DFT results

PBEsol gives AgSbSe (C2/m, #12) a conventional cell volume (12 atoms) of 289.4 Å³ and a volume per atom of 24.12 Å³.

r²SCAN predicts that GeN2TeZr6 (Pmmn, #59) has a conventional cell volume (Z = 2) of 351.2 Å³.